Task: estimate the HSE result for Zr3SiO8 (I-42m).
Answer: theoretical band gap E_g 5.66 eV

Task: estimate the r2SCAN with HSE06 band edges result for a Ga-on-P antisite defect in Ca3Ga2P4 (C2/c, monoclinic) (Wyckoff site 8f, x = 0.11, y = 0.33, z = 0.48, optimal growth conditions for forming this defect).
Answer: formation energy for E_F in the middle of the band gap 1.93 eV